Simulation summary

Ga<sub>3</sub>Co<sub>8</sub>Nb<sub>4</sub>Si in #221 was studied in DFT-r2SCAN, where its mass density equals 8.70 g/cm³, its formation energy ΔE<sub>cp</sub> relative to the most competing phases equals 15 meV per atom, its cohesion energy equals 5.17 eV/atom and its DOS(E<sub>F</sub>) equals 0.12 per eV per atom.

Fe<sub>3</sub>Na<sub>7</sub>O<sub>10</sub> in #5 was studied in r2SCAN+U, where its mass density equals 3.69 g/cm³.

Pb<sub>2</sub>InPt<sub>2</sub> in #194 was studied in DFT-r2SCAN, where its mass density equals 13.07 g/cm³, its cohesion energy equals 4.23 eV/atom and its DOS(E<sub>F</sub>) equals 0.34 per eV per atom.

Within DFT-r2SCAN, Tc<sub>3</sub>Ti<sub>4</sub>Zr in #123 is found to have a mass density of 7.34 g/cm³, a formation energy ΔE<sub>cp</sub> relative to the most competing phases of 16 meV per atom, a cohesion energy of 5.81 eV/atom and a DOS(E<sub>F</sub>) of 0.55 per eV per atom.

Within DFT-r2SCAN, Al<sub>9</sub>Fe<sub>2</sub>Zr<sub>8</sub> in #187 is found to have a mass density of 5.26 g/cm³, a formation energy ΔE<sub>cp</sub> relative to the most competing phases of 14 meV per atom, a cohesion energy of 5.08 eV/atom and a DOS(E<sub>F</sub>) of 0.55 per eV per atom.

Within r2SCAN+D4, NbTe4I in P-1 is found to have a mass density of 6.07 g/cm³ and a formation energy ΔE<sub>cp</sub> relative to the most competing phases of -2 meV per atom.

Within DFT (LDA), Cu2MgO4 in P-1 is found to have a mass density of 4.76 g/cm³.

Within r2SCAN+rVV10, Cs3Y2PdSb3 in Pmmn is found to have a mass density of 5.23 g/cm³, a formation energy ΔE<sub>cp</sub> relative to the most competing phases of 124 meV per atom and a cohesion energy of 3.51 eV/atom.

Within r2SCAN+rVV10, LiKF<sub>2</sub> in #122 is found to have a mass density of 2.59 g/cm³, a formation energy ΔE<sub>cp</sub> relative to the most competing phases of 55 meV per atom and a cohesion energy of 4.11 eV/atom.

Within r2SCAN+U, MnAuF5 in Cm is found to have a mass density of 4.65 g/cm³ and a formation energy ΔE<sub>cp</sub> relative to the most competing phases of 187 meV per atom.

Experiment gives OsO2 (P42/mnm) a density of 11.4 g/cm³ (rutile) and a = 4.51, c = 3.19 Å (tetragonal). OsO2 in P42/mnm was studied in DFT-PBEsol, where its mass density equals 11.56 g/cm³, its average nearest-neighbor distance ⟨d<sub>NN</sub>⟩ equals 1.953 Å, its cell parameter a equals 4.471 Å, its lattice parameter c equals 3.193 Å and its average distance from the Os site to its 6 nearest neighbors equals 1.986 Å.

Within DFT-r2SCAN, InPd<sub>6</sub>Sm in #139 is found to have a mass density of 11.12 g/cm³, a formation energy ΔE<sub>cp</sub> relative to the most competing phases of 5 meV per atom and a DOS(E<sub>F</sub>) of 0.25 per eV per atom.

Within DFT-PBE, Pt<sub>4</sub>LaB<sub>4</sub> in #86 is found to have a mass density of 12.68 g/cm³, a formation energy ΔE<sub>cp</sub> relative to the most competing phases of 76 meV per atom, a cohesion energy of 6.20 eV/atom and a DOS(E<sub>F</sub>) of 0.28 per eV per atom.

CuRb<sub>3</sub>O<sub>2</sub> in #136 was studied in r2SCAN+rVV10, where its mass density equals 4.18 g/cm³, its formation energy ΔE<sub>cp</sub> relative to the most competing phases equals 8 meV per atom and its cohesion energy equals 3.22 eV/atom.

Within DFT-r2SCAN, Ti3B4C in P63/mmc is found to have a mass density of 4.62 g/cm³, a formation energy ΔE<sub>cp</sub> relative to the most competing phases of 9 meV per atom, a cohesion energy of 6.88 eV/atom and a DOS(E<sub>F</sub>) of 0.12 per eV per atom.

Fe<sub>3</sub>Co<sub>6</sub>Si<sub>3</sub>O<sub>16</sub> in #5 was studied in DFT-r2SCAN, where its mass density equals 5.22 g/cm³, its formation energy ΔE<sub>cp</sub> relative to the most competing phases equals 50 meV per atom and its cohesion energy equals 5.48 eV/atom.